iron gallium nitride Fe8GaN4 in I4/m by PBEsol+DMFT → Sommerfeld coefficient γ 112.57 mJ/(mol K²)
yttrium iridium gold carbide Y2IrAuC in P4/mmm by r2SCAN → distance to the convex hull 0.0 meV per atom, cohesive energy (E_coh) 6.09 eV per atom, DOS at the Fermi level 0.30 per eV per atom, bare electronic specific heat coefficient γ 3.55 mJ/(mol K²), density 10 g/cc, formation energy per atom including spin-orbit coupling -0.811 eV per atom
HfPtSn in F-43m, element: Pt by r2SCAN+rVV10, harmonic → first phonon band gap edge ratio from r2SCAN (upper/lower, 1 when there is no gap) 1.08, ZPVE (r²SCAN) 25.8 meV per atom, phonon entropy at 298 K calculated with r2SCAN 110.4 J/(mol K), r2SCAN Pt-projected mean phonon frequency ⟨ω⟩ 128 1/cm, ⟨F⟩_Pt (r²SCAN) 207 N/m, one-dimensional root-mean-square displacement of platinum at 0 K from r2SCAN 0.0279 Å
osbornite (TiN) by PBEsol+DMFT at 600 K, paramagnetic → effective mass enhancement from dynamical mean-field theory 1.19, linear specific-heat coefficient γ (DMFT, per f.u.) 2.3 mJ/(mol K²), equal-time local moment from DMFT 1.425 μB, long-lived local magnetic moment (DMFT) 0.08 μB, PM-state E_gap (DMFT) 0.0 eV; vs measured: Sommerfeld coefficient = 3.3 mJ/(mol K²) (B1, low-temperature specific heat), band gap = 0 eV (rock-salt (B1), a metal, no gap)
Ba2YbCu4O8 in Cmmm by r2SCAN → distance to the convex hull 0.0 meV per atom, cohesive energy (E_coh) 4.79 eV per atom, DOS at the Fermi level 0.16 per eV per atom, bare electronic specific heat coefficient γ 5.5 mJ/(mol K²), density 6.90 g/cc
Hf2NbRh6Zn3 intermetallic in Immm, uniaxially strained by -0.75% along [010] by PBEsol+DMFT → Sommerfeld coefficient γ 11.96 mJ/(mol K²)
Pd3Ni in I4/mmm, (100) surface, 3.8 Å film by PBEsol+DMFT → Sommerfeld coefficient γ 44.20 mJ/(mol K²)
Ru2RhCo4 intermetallic in Cm by PBEsol+DMFT → Sommerfeld coefficient γ 56.280 mJ/(mol K²)